DFT results

According to DFT-r2SCAN, y-yttrium pyrosilicate (+0.5% biaxial strain parallel to (010)) (remark: doubtful) has a hole eff. mass (directional harmonic avg.) of 4.632 mₑ.
According to r2SCAN+rVV10, hexagonal YSi$_2$ (10$\bar{1}$1) with a cubic InTe (111) overlayer has a W$_{sep}$ of 0.883 J m-2, a minimum interfacial distance of 2.70 Å and an interfacial contact potential of 0.0375 eV.